Computed values

- MnFeGe (manganese iron germanide) in P-62m: r2SCAN + SOC MAE per unit volume 3.80 MJ/m³, magnetocrystalline anisotropy (MCA) 0.47 meV per magnetic atom, μ₀H_a 6.2 T, magnetic hardness parameter 1.42, theoretical limit of the magnetic energy product (BH)_max 474 kJ/m³, spin part of the magnetisation 1.54 T
- TlAgMnCl4 (thallium silver manganese chloride) in P21/m: r2SCAN + SOC MAE per unit volume 0.023 MJ/m³, magnetocrystalline anisotropy (MCA) 0.026 meV per magnetic atom